Calculated properties

Q: What does HSE06 give for In2ZrI6 (indium zirconium iodide) in P21/c?
A: The calculated band gap is 1.86 eV.

Task: estimate the r²SCAN+rVV10 result for NaInI4 (sodium indium iodide) in I-4.
Answer: calculated band gap 2.93 eV

Q: What does G0W0 with spin-orbit coupling give for Fr2NaLuCl6 (francium sodium lutetium chloride) in Fm-3m?
A: The calculated band gap is 8.20 eV.

Q: What does GW (G0W0 from PBE) give for ScIn2AlO6 (scandium indium aluminum oxide) in P-6m2?
A: The calculated band gap is 3.50 eV.